r²SCAN run on La2CoPtC (P4/mmm, no. 123) finished: convex hull distance ΔE_hull = 87 meV atom⁻¹, cohesive energy Ec = 5.74 eV per atom, Fermi-level density of states = 0.45 per eV per atom, γ_band = 5.30 mJ/(mol K²), mass per unit volume = 8.83 g/cc, formation energy with SOC = -0.548 eV per atom
GGA-PBEsol run on cubic CdF2 finished: min. optical phonon freq. at Γ (imag. as negative) = 217.9 cm⁻¹, orientation-averaged linear thermal expansion coefficient αL(300 K) = 18.46 10⁻⁶/K, Grüneisen parameter at 300 K = 2.111, Cp at 300 K = 69.72 J/(mol K), S(298.15 K) = 84.21 J/(mol K); vs expt.: linear thermal expansion coefficient 21 10⁻⁶/K (fluorite, 298 K), Grüneisen parameter 2.45, heat capacity 66 J/(mol K) (298 K), standard entropy 77.4 J/(mol K) (single crystal, 298 K)
r²SCAN run on Fe3Ni (I4/mmm, no. 139) finished: convex hull distance ΔE_hull = 74 meV atom⁻¹, cohesive energy Ec = 4.65 eV per atom, Fermi-level density of states = 0.74 per eV per atom, γ_band = 6.92 mJ/(mol K²), mass per unit volume = 8.05 g/cc
r²SCAN run on MgCu2Ge (Cmcm, no. 63) finished: convex hull distance ΔE_hull = 109 meV atom⁻¹, cohesive energy Ec = 3.39 eV per atom, Fermi-level density of states = 0.33 per eV per atom, γ_band = 3.16 mJ/(mol K²), mass per unit volume = 6.19 g/cc
r2SCAN, harmonic, at constant volume run on Li4Au2InSn (P-4m2) finished: harmonic heat capacity CV at 298 K (r2SCAN) = 182.4 J/(mol K)
r²SCAN run on Mn4GeSe8 (F-43m, no. 216) finished: convex hull distance ΔE_hull = 50 meV atom⁻¹, cohesive energy Ec = 3.47 eV per atom, Fermi-level density of states = 0.35 per eV per atom, γ_band = 10.7 mJ/(mol K²), mass per unit volume = 5.26 g/cc
PBEsol+DMFT run on HfRu2Ge (Fm-3m, no. 225), (110) slab, t_film = 4.4 Å finished: electronic specific heat coefficient = 7.648 mJ/(mol K²)
r²SCAN run on nisbite (NiSb2) finished: vibrational entropy S_vib at T = 50 K = 11.7 J/(mol K), vibrational entropy S_vib at T = 100 K = 37.8 J/(mol K), vibrational entropy S_vib at T = 200 K = 79.8 J/(mol K), vibrational entropy S_vib at T = 298 K = 107.4 J/(mol K), vibrational entropy S_vib at T = 600 K = 158.4 J/(mol K), vibrational entropy S_vib at T = 1000 K = 196.5 J/(mol K)
PBEsol+DMFT run on Nb2CSeTe (Cm, no. 8) finished: electronic specific heat coefficient = 2.425 mJ/(mol K²)
PBEsol+DMFT run on ZrTiNbN3 (C2/c, no. 15) finished: electronic specific heat coefficient = 6.726 mJ/(mol K²)
r²SCAN run on CaCuAl3 (I4mm, no. 107) finished: convex hull distance ΔE_hull = 21 meV atom⁻¹, cohesive energy Ec = 3.68 eV per atom, Fermi-level density of states = 0.34 per eV per atom, γ_band = 4.05 mJ/(mol K²), mass per unit volume = 3.24 g/cc
r²SCAN run on Hf5Ga3S (P6_3/mcm, no. 193) finished: convex hull distance ΔE_hull = 0.0 meV atom⁻¹, cohesive energy Ec = 5.64 eV per atom, Fermi-level density of states = 0.53 per eV per atom, γ_band = 11.16 mJ/(mol K²), mass per unit volume = 11.36 g/cc, formation energy with SOC = -0.828 eV per atom
r²SCAN run on LaY4S5 (Immm) finished: convex hull distance ΔE_hull = 18 meV atom⁻¹, cohesive energy Ec = 5.80 eV per atom, Fermi-level density of states = 0.48 per eV per atom, γ_band = 11.3 mJ/(mol K²), mass per unit volume = 4.95 g/cc
r²SCAN run on Tb4Zn5Ge6 (Cmc2_1, no. 36) finished: convex hull distance ΔE_hull = 97 meV atom⁻¹, Fermi-level density of states = 0.23 per eV per atom, γ_band = 8.1 mJ/(mol K²), mass per unit volume = 7.61 g/cc
r²SCAN run on Sr2Rh4Ge3Sb (P-4m2, no. 115) finished: convex hull distance ΔE_hull = 88 meV atom⁻¹, cohesive energy Ec = 4.70 eV per atom, Fermi-level density of states = 0.48 per eV per atom, γ_band = 11.4 mJ/(mol K²), mass per unit volume = 7.88 g/cc, formation energy with SOC = -0.743 eV per atom
r2SCAN+rVV10 run on Ag5PdBr8 (I-4) finished: convex hull distance ΔE_hull = 69 meV atom⁻¹, cohesive energy Ec = 2.64 eV per atom, Fermi-level density of states = 0.68 per eV per atom, γ_band = 22.4 mJ/(mol K²), mass per unit volume = 6.08 g/cc
r²SCAN run on LaAu9Sn2 (R-3m) finished: convex hull distance ΔE_hull = 105 meV atom⁻¹, cohesive energy Ec = 3.66 eV per atom, Fermi-level density of states = 0.42 per eV per atom, γ_band = 12.0 mJ/(mol K²), mass per unit volume = 14.23 g/cc, formation energy with SOC = -0.226 eV per atom
r²SCAN run on Hf4MoGe3 (I4/mcm) finished: convex hull distance ΔE_hull = 56 meV atom⁻¹, cohesive energy Ec = 5.98 eV per atom, Fermi-level density of states = 0.34 per eV per atom, γ_band = 6.48 mJ/(mol K²), mass per unit volume = 11.93 g/cc, formation energy with SOC = -0.644 eV per atom
r²SCAN run on ZnIrSbO6 (P4_2nm, no. 102) finished: constant-volume heat capacity at 50 K = 19.8 J/(mol K), constant-volume heat capacity at 100 K = 63.0 J/(mol K), constant-volume heat capacity at 200 K = 127.8 J/(mol K), constant-volume heat capacity at 298 K = 165.6 J/(mol K), constant-volume heat capacity at 600 K = 206.1 J/(mol K), constant-volume heat capacity at 1000 K = 217.8 J/(mol K)
PBEsol+DMFT run on Ti3Ag (Pm-3n, no. 223) finished: electronic specific heat coefficient = 13.380 mJ/(mol K²)
r²SCAN run on La3Rh2Ge7 (Cmmm) finished: convex hull distance ΔE_hull = 66 meV atom⁻¹, cohesive energy Ec = 4.93 eV per atom, Fermi-level density of states = 0.50 per eV per atom, γ_band = 14.0 mJ/(mol K²), mass per unit volume = 7.42 g/cc
PBEsol+DMFT run on VIrMn (P63/mmc) finished: electronic specific heat coefficient = 10.200 mJ/(mol K²)
r²SCAN run on VPd2Ag (P4/mmm, no. 123) finished: convex hull distance ΔE_hull = 37 meV atom⁻¹, cohesive energy Ec = 4.13 eV per atom, Fermi-level density of states = 0.83 per eV per atom, γ_band = 7.88 mJ/(mol K²), mass per unit volume = 10.1 g/cc
r2SCAN+rVV10 run on CaSnS2F (P4/nmm, no. 129) finished: convex hull distance ΔE_hull = 45 meV atom⁻¹, cohesive energy Ec = 4.54 eV per atom, Fermi-level density of states = 0.13 per eV per atom, γ_band = 1.50 mJ/(mol K²), mass per unit volume = 4.05 g/cc, formation energy with SOC = -1.997 eV per atom